Computed values

r2SCAN+rVV10 run on orthorhombic S2SeSn3 (Immm) finished: interband ε2 at 3 eV = 21, interband ε2 at 5 eV = 5.7
r2SCAN run on NiPt3Si4 (P21/m) finished: interband ε2 at 3 eV = 16, interband ε2 at 5 eV = 12